DFT results

Task: estimate the strained cells' stresses (r2SCAN) result for monoclinic Ga4SnO8 (C2/m, #12).
Answer: longitudinal modulus, as AMSET was given it 262 GPa